Q: What does HSE06 hybrid DFT give for MgCuZn2 (I4/mmm) (remark: without LO-TO splitting)?
A: The ω_max(Γ) is 284 cm⁻¹.

Task: estimate the PET-OMAD-S (machine-learned potential) result for HfPdSi (Pnma) (remark: without LO-TO splitting).
Answer: ω_max(Γ) 359 cm⁻¹

Task: estimate the r2SCAN meta-GGA result for Y3Zn11 (Immm) (remark: without LO-TO splitting).
Answer: ω_max(Γ) 224 cm⁻¹

Task: estimate the DFT (PBEsol) result for YNi2In (P63/mmc) (remark: without LO-TO splitting).
Answer: ω_max(Γ) 210 cm⁻¹

Q: What does HSE06 hybrid DFT give for Nb2PtAl3 (R-3m) (remark: without LO-TO splitting)?
A: The ω_max(Γ) is 537 cm⁻¹.

Q: What does DFT (PBEsol) give for Sr2CuZnO4 (P4/mmm) (on the lattice of Ba2CuZnO4) (remark: without LO-TO splitting)?
A: The ω_max(Γ) is 710 cm⁻¹.

Task: estimate the r2SCAN meta-GGA result for MgHgSi2Sb4 (I-4) (remark: without LO-TO splitting).
Answer: ω_max(Γ) 336 cm⁻¹

Task: estimate the WC result for cadmium selenide (CdSe) (P42/mnm) (+2.4% shear strain between [110] and [001]) (remark: without LO-TO splitting).
Answer: ω_max(Γ) 206 cm⁻¹

Q: What does PBE0 give for CsCl-type thallium chloride (remark: without LO-TO splitting)?
A: The ω_max(Γ) is 27 cm⁻¹.
Measurements on it find a zone-centre TO phonon of 63.71 cm⁻¹.

Q: What does r2SCAN meta-GGA give for B11 TiCu (remark: without LO-TO splitting)?
A: The ω_max(Γ) is 312 cm⁻¹.

Q: What does r2SCAN meta-GGA give for InGaAl2N4 (C2/m) (remark: without LO-TO splitting)?
A: The ω_max(Γ) is 708 cm⁻¹.

Q: What does r2SCAN meta-GGA give for cubic antiperovskite Sr3GeO (Pm-3m) (on the lattice of Sr3SnO) (remark: without LO-TO splitting)?
A: The ω_max(Γ) is 250 cm⁻¹.

Q: What does SevenNet-l3i5 (machine-learned potential) give for MgAg5P (P4/mmm) (remark: without LO-TO splitting)?
A: The ω_max(Γ) is 217 cm⁻¹.

Task: estimate the SevenNet-0 (machine-learned potential) result for Ca6MgCd3In2 (I4mm) (on the lattice of Ca6MgCd3Al2) (remark: without LO-TO splitting).
Answer: ω_max(Γ) 169 cm⁻¹

Q: What does DFT (PBEsol) give for Hg3ZnSTeSe2 (Amm2) (remark: without LO-TO splitting)?
A: The ω_max(Γ) is 230 cm⁻¹.

Task: estimate the r2SCAN meta-GGA result for RbSc(SeO3)(SeO4) (R-3m) (remark: has imaginary modes; without LO-TO splitting).
Answer: ω_max(Γ) 978 cm⁻¹